First-principles data

Q: What does r2SCAN give for trippkeite CuAs2O4?
A: The density is 4.41 g/cm^3, the E_compound − E_competing phases is -6 meV/atom and the cohesion energy is 4.13 eV atom⁻¹.
In the lab, it shows a density of 4.49 g/cm³ (trippkeite, single crystal).

Task: estimate the r2SCAN result for Na2Ba2GaGe2 in C2/m.
Answer: density 4.13 g/cm^3, cohesion energy 2.85 eV atom⁻¹ and density of states at the Fermi level 0.642 per eV per atom

Q: What does r2SCAN+rVV10 give for Sc2SbS5 in P-1?
A: The density is 3.30 g/cm^3, the E_compound − E_competing phases is 115 meV/atom and the cohesion energy is 4.69 eV atom⁻¹.

Task: estimate the r2SCAN+rVV10 result for amorphous Sb18Ge7Te75 (remark: a learned potential made the glass).
Answer: density 5.756 g/cm^3, Young's modulus 19.926 GPa, mean coordination number ⟨r⟩ 2.493, avg. bond length 2.830 angstrom and ΔEf 0.048 eV atom⁻¹

Task: estimate the r2SCAN result for CaPdZn in Pnma, orthorhombic.
Answer: density 5.88 g/cm^3, E_compound − E_competing phases -16 meV/atom, cohesion energy 3.20 eV atom⁻¹ and density of states at the Fermi level 0.35 per eV per atom

Task: estimate the r2SCAN+rVV10 result for clinopyroxene MgGeO3.
Answer: density 4.47 g/cm^3, E_compound − E_competing phases 3 meV/atom and cohesion energy 5.29 eV atom⁻¹
Experimentally, MgGeO3 (ilmenite, R-3) has a density of 4.97 g/cm³.

Q: What does r2SCAN give for Ca2Ni3GaAs4 in P-4m2, tetragonal?
A: The density is 6.08 g/cm^3.

Q: What does r2SCAN give for CrNb15O13 in P4/nmm, tetragonal?
A: The density is 7.42 g/cm^3, the E_compound − E_competing phases is 14 meV/atom, the cohesion energy is 6.70 eV atom⁻¹ and the density of states at the Fermi level is 0.36 per eV per atom.

Task: estimate the r2SCAN+rVV10 result for glassy Zn0.5Ge0.3In0.2O1.4 (remark: a learned potential made the glass).
Answer: density 5.35 g/cm^3

Task: estimate the r2SCAN result for SiGe in P-6m2, hexagonal.
Answer: density 3.925 g/cm^3, average nearest-neighbor distance 2.380 angstrom, unit-cell edge length a 3.905 angstrom, c 6.452 angstrom and minimum distance from Si to any other atom 2.365 angstrom

Task: estimate the r2SCAN result for RhF3 in R-3c, rhombohedral.
Answer: density 5.67 g/cm^3 and cohesion energy 3.83 eV atom⁻¹

Q: What does PBEsol give for Mn2Sn in P-62m, hexagonal?
A: The density is 8.032 g/cm^3, the average nearest-neighbor distance is 2.654 angstrom, the unit-cell edge length a is 7.343 angstrom, the c is 3.036 angstrom and the average distance from the Sn site to its 9 nearest neighbors is 2.700 angstrom.

Task: estimate the r2SCAN+rVV10 result for glassy Ta0.76Nb0.24Ox (remark: a learned potential made the glass).
Answer: density 6.64 g/cm^3

Q: What does r2SCAN+rVV10 give for glassy Se0.38Te0.35Sb0.27 (remark: a learned potential made the glass)?
A: The density is 5.46 g/cm^3.

Task: estimate the r2SCAN+rVV10 result for Mg4ZnSe5 in P21.
Answer: density 3.66 g/cm^3, E_compound − E_competing phases 24 meV/atom and cohesion energy 3.57 eV atom⁻¹

Q: What does r2SCAN+rVV10 give for glassy Al0.5La0.5Ox (remark: a learned potential made the glass)?
A: The density is 5.029 g/cm^3, the Young's modulus is 100.576 GPa, the average number of nearest neighbors per cation is 5.625, the avg. bond length is 2.226 angstrom and the ΔEf is -3.502 eV atom⁻¹.

Task: estimate the r2SCAN result for Cu4Al in I4/m, tetragonal.
Answer: density 7.83 g/cm^3, E_compound − E_competing phases 6 meV/atom, cohesion energy 3.99 eV atom⁻¹ and density of states at the Fermi level 0.28 per eV per atom

Q: What does r2SCAN give for ZnSiO3 in C2/m, monoclinic?
A: The density is 4.978 g/cm^3, the average nearest-neighbor distance is 1.758 angstrom, the unit-cell edge length a is 12.15 angstrom, the cell length b is 2.812 angstrom, the c is 5.738 angstrom and the angle β between the conventional lattice vectors a and c is 105.6 deg.
When ZnSiO3 (ilmenite, R-3) is measured, the density is 5.253 g/cm³ (X-ray density, powder X-ray diffraction).

Task: estimate the r2SCAN+rVV10 result for amorphous As37Te63 (remark: a learned potential made the glass).
Answer: density 5.39 g/cm^3

Q: What does PBEsol give for ThMg2CrC2N2 in P63/mmc, hexagonal?
A: The density is 6.55 g/cm^3, the E_compound − E_competing phases is 256 meV/atom and the density of states at the Fermi level is 0.10 per eV per atom.

Task: estimate the r2SCAN+U result for Cr2O5 in C2/m, monoclinic.
Answer: density 2.91 g/cm^3 and E_compound − E_competing phases 51 meV/atom

Task: estimate the r2SCAN+rVV10 result for NdFe2Al in Pmma, orthorhombic.
Answer: density 6.47 g/cm^3, E_compound − E_competing phases 52 meV/atom and density of states at the Fermi level 0.46 per eV per atom

Task: estimate the r2SCAN result for Ag2Zn2O3(O2) in C2.
Answer: density 5.85 g/cm^3, E_compound − E_competing phases 82 meV/atom, cohesion energy 3.26 eV atom⁻¹ and density of states at the Fermi level 0.17 per eV per atom

Q: What does r2SCAN give for Ti4CO5 in C2, monoclinic?
A: The density is 4.47 g/cm^3, the E_compound − E_competing phases is 140 meV/atom, the cohesion energy is 6.71 eV atom⁻¹ and the density of states at the Fermi level is 0.39 per eV per atom.